With r2SCAN+rVV10, we obtain for Cs2CdGeCl6 (Fm-3m) a shortest Cd–Cl bond length of 2.61 Å, a shortest Ge–Cl bond length of 2.62 Å and a shortest Cs–Cl bond length of 3.70 Å. Calculations on BaAl2O(BO3)2 (R32) with DFT (r2SCAN) yield a shortest B–O bond length of 1.37 Å, a shortest Al–O bond length of 1.68 Å and a shortest Ba–O bond length of 2.75 Å.